First-principles data

1. Ca₂Nb₂O₇ (space group Cmc2₁): HSE unit cell volume 572.1 Å³, number of atoms in the cell 44
2. CaCo2O6 (space group P-31m): r²SCAN unit cell volume 100.7 Å³, number of atoms in the cell 9
3. Rb3HgPd2F9 (space group P-3m1): r²SCAN unit cell volume 252.3 Å³, number of atoms in the cell 15, volume per atom 16.82 Å³
4. Nb₂TaZr (space group Fm3̄m): r²SCAN unit cell volume (Z = 4) 304.5 Å³
5. Sr2IrPtSn4 (space group Amm2): GGA-PBEsol unit cell volume (16 atoms) 383.9 Å³
6. HfZrTa2O8 (space group P-4m2): MACE-MPA-0 (machine-learned potential) unit cell volume 132.7 Å³, number of formula units Z 1, volume per atom 11.06 Å³
7. Ta₂W₅ (space group R3̄m): HSE unit cell volume (hexagonal axes, 21 atoms) 343.2 Å³
8. rock-salt ScSe: r²SCAN unit cell volume (Z = 4) 162.8 Å³
9. CuPSe (space group Pnma): r²SCAN unit cell volume (Z = 4) 232.1 Å³, volume per atom 19.34 Å³
10. beta-N₄Si₃: GFN1-xTB (tight binding) unit cell volume 158.6 Å³, number of atoms in the cell 14
11. antiperovskite AlNTi₃: r²SCAN unit cell volume (5 atoms) 69.50 Å³
12. Ir3Sn4 (space group R-3m): r²SCAN unit cell volume (hexagonal axes, Z = 3) 427.0 Å³
13. AgIrS2 (space group R-3m): GGA-PBEsol unit cell volume (hexagonal axes) 202.2 Å³, number of formula units Z 3, volume per atom 16.85 Å³
14. La₃N₄Ta (space group C2/m): r²SCAN unit cell volume 250.4 Å³, number of formula units Z 2, volume per atom 15.65 Å³
15. Fe₂NiPd₂Pt₃ (space group Pmmm): r²SCAN unit cell volume (8 atoms) 112.2 Å³
16. CrIr₇ (space group Fm3̄m): r²SCAN unit cell volume (32 atoms) 449.6 Å³
17. AgO₄Y₂ (space group I4/mmm): r²SCAN unit cell volume (Z = 2) 185.9 Å³, volume per atom 13.28 Å³
18. D022 Al₃Nb (space group I4/mmm): revTPSS unit cell volume 125.6 Å³, number of atoms in the cell 8, volume per atom 15.71 Å³
19. Bi₂Ca₄O₂Pb (space group Pmm2): r²SCAN unit cell volume 225.6 Å³, number of atoms in the cell 9, volume per atom 25.07 Å³
20. TiNb2Si5Ge (space group C2): r2SCAN+SOC unit cell volume 263.6 Å³, number of formula units Z 2, volume per atom 14.64 Å³
21. Mo₃S₅Se (space group R3): GFN1-xTB (tight binding) (remark: doubtful: it relaxed to a cell whose proportions differ from the given one's by over 8%) unit cell volume (hexagonal axes) 514.2 Å³, number of formula units Z 3, volume per atom 19.04 Å³
22. Bi₂O₅Sr₂ (space group Pnma): HSE unit cell volume 689.8 Å³, number of formula units Z 4
23. B₄Ir₅La₂ (space group Fmmm): GGA-PBE unit cell volume (Z = 4) 643.7 Å³, volume per atom 14.63 Å³
24. AsNa₄PRb₂ (space group Pmm2): HSE unit cell volume 247.2 Å³, number of atoms in the cell 8
25. BeKSb (space group P6₃mc): PET-OMat-S (machine-learned potential) unit cell volume (6 atoms) 187.3 Å³
26. AlC₄F₂O₂ (space group P1̄): GGA-PBEsol unit cell volume 246.4 Å³, number of atoms in the cell 18
27. MgO2 (space group Pa-3): LDA unit cell volume 109.2 Å³, number of formula units Z 4
28. ZrSiC2 (space group Cm): PET-OMAD-S (machine-learned potential) unit cell volume 195.6 Å³, number of formula units Z 4
29. CuSnTiZn (space group Pmmm): GGA-PBEsol unit cell volume (Z = 1) 62.27 Å³
30. IrOsW₂ (space group Pmm2): r²SCAN unit cell volume 59.76 Å³, number of formula units Z 1
31. RhSi (space group P21/c): PET-OMAD-S (machine-learned potential) unit cell volume 103.9 Å³, number of formula units Z 4, volume per atom 12.98 Å³
32. AgScSe₂ (space group P4/mmm): MACE-MPA-0 (machine-learned potential) unit cell volume 86.65 Å³, number of formula units Z 1